Computed values

[r2SCAN meta-GGA] Cu2Zn in Cmmm: optical dielectric constant (real part, 633 nm) = -16, imaginary part of the dielectric constant at a wavelength of 633 nm = 2.6
[vdW-DF2] MgZn2SSe2 in Cmc21: formation energy per atom = -1.11 eV per atom
[r2SCAN with HSE06 band edges] ferroelectric orthorhombic HfO2, W_Hf defect (remark: further charges may be stable): number of unpaired spins in charge state -4 = 0.00
[r2SCAN+rVV10] C8H16N4O2 in P21/c: formation energy per atom = -0.15 eV per atom
[r2SCAN meta-GGA] ScZr4Ni5Sn5 in R3m: plasma frequency = 1.38 eV, root-mean-square Fermi velocity = 2.12 ×10⁵ m/s, ρ0 × λ = 57.2 ×10⁻¹⁶ Ω m², min. plasma freq. = 0.91 eV, ħω_p (max) = 1.56 eV, resistivity scaling figure of merit ρλ for the best axis = 44.7 ×10⁻¹⁶ Ω m²
[r2SCAN+rVV10] Co6HfZr2Si6 in I4/mmm, Bi_Si defect (site 1 of 3), doped with 4.17% bismuth: average DOS within approximately ±0.4 eV of the Fermi level = 0.510 states/eV per atom
[r2SCAN meta-GGA] NdHfAl2 in P63/mmc (remark: 4f levels left out): computed energy band gap = 0.00 eV
[r2SCAN+rVV10] CdAs2O6 (10-12) covered by SiC2N4 (100): closest atomic contact across the interface = 1.59 angstrom
[r2SCAN meta-GGA] BaMgAu4In2 in R-3m: electron occupation of the 5p subshell per barium atom = 6.0, normalized first moment of the occupied Ba 5p projected density of states about EF = -13.66 eV, electron occupation of the 5d subshell per gold atom = 9.7, normalized first moment of the occupied Au 5d projected density of states about EF = -4.71 eV, electron occupation of the 5s subshell per indium atom = 1.5, normalized first moment of the occupied In 5s projected density of states about EF = -5.54 eV
[r2SCAN+rVV10] CaZrO3 in R-3c: net spin moment = 0.00 μ_B/atom
[r2SCAN meta-GGA] CsPrMo2O8 in Pccm: absolute value of eQV_zz/h at the molybdenum nucleus = 3.80 MHz, highest Mo NQR frequency = 1.12 MHz
[r2SCAN meta-GGA] Cr2C in P-31m: G-modulus = 123 GPa, Young's modulus E = 293 GPa, ν = 0.19, mass per unit volume = 6.15 g/cm^3, hydrostatic bulk modulus = 157 GPa, Ranganathan–Ostoja-Starzewski anisotropy index = 0.08
[BLYP] TaNiPt in C2/m, at 3 GPa: computed energy band gap = 0.00 eV
[r2SCAN with HSE06 band edges] chalcopyrite AgGaSe₂ in I4̄2d, No. 122, substitutional Tm impurity at the Ag site, defect formation energy minimized over growth conditions (remark: further charges may be stable): charge-state +2 formation energy (EF at the VB maximum) = 0.09 eV, charge-state +1 formation energy (EF at the VB maximum) = 1.43 eV, charge-state 0 formation energy (EF at the VB maximum) = 2.82 eV
[r2SCAN+U] CrZrF6 in I4/mmm: band-gap shift per unit pressure = -65.8 meV/GPa, computed slope of Eg versus the natural logarithm of volume = 4.34 eV, computed hydrostatic deformation potential of the lowest direct gap (dE/d ln V) = 3.97 eV, d ln M/d ln V = 0.06, hydrostatic bulk modulus = 65.9 GPa
[r2SCAN meta-GGA] CaCoB14 in Imma: mh* along b = 2.1 m₀, a-axis hole effective mass = 2.4 m₀, hole effective mass along [001] = 3.0 m₀
[PET-MAD-S 1.6 (machine-learned potential)] GaAl3N3P in Cm: Debye temperature ΘD from the average sound velocity = 693.8 K
[HSE06 hybrid DFT] Cs2AgF5 in P4/mmm: computed energy band gap = 1.47 eV
[r2SCAN meta-GGA] Ba3Ni2Al2 in Pbcm: main component Vzz of the EFG tensor at Ni = -3.54 ×10²¹ V/m², EFG asymmetry parameter η at the Ni site = 0.99, absolute value of eQV_zz/h at the nickel nucleus = 13.9 MHz, highest Ni NQR frequency = 7.98 MHz
[EAM (force field)] CoPt4 in I4/mmm: compression modulus = 267 GPa
[r2SCAN with HSE06 band edges] Ba2ScO3F in I4mm, N on O's site, site 2a at 0 0 0.48: number of unpaired spins in charge state +1 = 2, number of unpaired spins in charge state 0 = 1, number of unpaired spins in charge state -1 = 0.00
[DFT (PBEsol)] ordered Mg0.8Zn0.2O in R-3m: static relative permittivity = 12.2
[r2SCAN+U] NiMnIn2O6 in P21/c, evaluated at temperature T = 300 K: κ_lat = 3.4 W m-1 K-1, lattice thermal conductivity κl in the absence of isotopic disorder = 3.4 W m-1 K-1, κL at 100 nm grain size = 2.5 W m-1 K-1, lattice component of thermal diffusivity = 1.1 mm²/s, isochoric volumetric heat capacity = 3.06 MJ/(m³ K), specific-heat-weighted anharmonic phonon linewidth in percent of frequency = 3.7
[r2SCAN+U] Fr3Ce(PO4)2 in P-3m1: average Bader charge of Fr = 0.89 e, average Bader charge of Ce = 2.27 e, average Bader charge of P = 3.85 e, average Bader charge of O = -1.58 e